| compound | symmetry | case | functional | remark | result | lab value |
|---|---|---|---|---|---|---|
| Mo2Ni3Si | P63/mmc | - | r2SCAN meta-GGA | - | modulus of elasticity in shear 144.6 GPa; modulus of elasticity 367 GPa | - |
| Ho3Pd4Ge4 | Immm | - | GGA-PBE | 4f moments left out | magnetization M 0.00 μB/atom | - |
| NiCuSn | I4mm | - | GGA-PBEsol | - | lowest optical phonon frequency at Γ (imaginary shown as negative) 140.3 cm^-1 | - |
| Ti2AlN | P63/mmc | +0.5% biaxial strain in the (0001) plane | GGA-PBEsol | - | cell length a 2.979 Å; lattice parameter c 13.48 Å; density ρ 4.381 g/cm³; average nearest-neighbour interatomic distance 2.253 Å; smallest first-neighbour distance of titanium 2.066 Å; maximum first-shell bond length around titanium 2.066 Å | unstrained Ti2AlN (211 MAX phase, P63/mmc): a = 2.989, c = 13.614 Å; unstrained Ti2AlN (H phase, P63/mmc): density 4.3 g/cm³ (from X-ray lattice parameters) |
| LaNi<sub>2</sub> | I4/mmm, No. 139 | - | GGA-PBE | - | formation energy from the elements -0.28 eV/atom | LaNi2 (phase not stated): formation enthalpy -59.9 kJ/mol |
| Co2P | Fm-3m | - | GGA-PBEsol | - | stiffness matrix element C44 99.98 GPa; Poisson's ratio (Voigt–Reuss–Hill average) 0.289; polycrystalline P-wave velocity 7.442 km/s; polycrystalline transverse sound velocity 4.057 km/s; Θ<sub>D</sub> (elastic) 606.0 K | - |
| GaAlN<sub>2</sub> | P4/mmm, No. 123 | [001] axis strained uniaxially by -3% | GGA-PBEsol | - | mean atomic volume 8.8 A^3/atom | - |
| BiSbSeTe2 | R3m | - | HSE06 hybrid DFT | - | calculated VBM–CBM gap 0.27 eV | - |
| YbPdTl | P-62m, No. 189 | - | GGA-PBEsol | - | thermal pressure coefficient at 300 K (PBEsol) 3.40 MPa/K | - |
| Ta<sub>2</sub>WAlC<sub>2</sub> | P6<sub>3</sub>/mmc, No. 194 | - | r2SCAN meta-GGA | - | magnetization M 0.00 μB/atom | - |
| defect chalcopyrite CdGa<sub>2</sub>Te<sub>4</sub> | - | - | an optimally tuned hybrid (PBE-based) | - | tuned short-range exact-exchange mixing parameter 30.0 %; quadratic spread of the Wannier function used to tune the functional 3.62 Å² | - |
| CdSnP2 | R3m | (11-20) surface, 6.3 Å film | PBEsol+D3(BJ) | doubtful | DOS near E<sub>F</sub> (about ±0.2 eV) 0.205 states/eV per atom | - |
| MgVO<sub>2</sub> | P4/mmm, No. 123 | - | r2SCAN+U | - | density ρ 4.56 g/cm³; decomposition energy (negative if stable) 19 meV per atom | - |
| Ra<sub>2</sub>LaBiO<sub>6</sub> | Fm-3m, No. 225 | - | r2SCAN meta-GGA | - | calculated VBM–CBM gap 2.81 eV | - |
| SrIF | P4/nmm | - | HSE06 hybrid DFT | - | mean atomic volume 29.2 A^3/atom | - |
| SrSi<sub>6</sub>N<sub>8</sub> | Imm2, No. 44 | - | r2SCAN meta-GGA | - | density ρ 3.47 g/cm³; decomposition energy (negative if stable) -4 meV per atom; crystal binding energy relative to isolated atoms 5.84 eV/atom | - |
| MgZnSe<sub>2</sub> | R3m, No. 160 | - | GGA-PBE | - | calculated lowest direct band-gap energy E<sub>dir</sub> 1.554 eV | - |
| Heusler LiIrGa<sub>2</sub> | - | under an applied pressure of 3 GPa | r2SCAN meta-GGA | - | DOS near E<sub>F</sub> (about ±0.2 eV) 0.343 states/eV per atom; Fermi-surface average of v<sub>F</sub> 8.879 10⁵ m/s | - |
| KClF2 | R-3m | - | HSE06 hybrid DFT | - | calculated minimum vertical gap between the valence and conduction bands 5.81 eV; density ρ 2.52 g/cm³; decomposition energy (negative if stable) 49 meV per atom | - |
| IrO2 | P42/mnm | +0.8% biaxial strain in the (001) plane | GGA-PBEsol | - | DOS near E<sub>F</sub> (about ±0.2 eV) 0.479 states/eV per atom; free-carrier plasma energy averaged over all directions 3.903 eV; Drude plasma frequency for light polarized in the basal plane 4.214 eV; bare c-axis plasma frequency ω<sub>p</sub>,c 3.189 eV; ρ<sub>0λ</sub> averaged over transport directions 11.98 10⁻¹⁶ Ω m²; resistivity–mean free path product in the basal plane 10.71 10⁻¹⁶ Ω m² | - |
| CdHgTe<sub>2</sub> | R3m, No. 160 | - | GGA-PBE | - | cell length a 4.704 Å; lattice parameter c 23.02 Å | - |
| AlVO<sub>4</sub> | P-1, No. 2 | - | r2SCAN meta-GGA | - | mean atomic volume 11.8 A^3/atom | - |
| W<sub>2</sub>CoAl<sub>5</sub> | P4/mmm, No. 123 | Cd on the Al site (next to 8 Al and 4 W), site fraction 1/20 | DFT-LDA | - | DOS near E<sub>F</sub> (about ±0.4 eV) 0.552 states/eV per atom; spin polarisation near the Fermi level -34.91 %; M<sub>tot</sub> per cell 6.937 μB; maximum site-projected spin moment 1.230 μB | - |
| LiGaH<sub>4</sub> | P2<sub>1</sub>/c, No. 14 | - | r2SCAN+rVV10 | - | density ρ 2.59 g/cm³; crystal binding energy relative to isolated atoms 2.39 eV/atom | - |